Calculated properties

formula  space group  functional  result
Sr2RhZn  Amm2  PET-MAD-S 1.6 (machine-learned potential)  unit cell volume (8 atoms) 223.5 Å³; volume per atom 27.94 Å³
BaPdNiGa  R3m, No. 160  MACE-MPA-0 (machine-learned potential)  cell volume V (hexagonal axes, Z = 3) 277.4 Å³; volume per atom 23.11 Å³
InAlPAs  P3m1, No. 156  LDA  unit cell volume (4 atoms) 94.22 Å³; volume per atom 23.55 Å³
HfPtGa₂  Cmcm, No. 63  r²SCAN  volume of the unit cell 265.0 Å³; number of formula units Z 4; volume per atom 16.56 Å³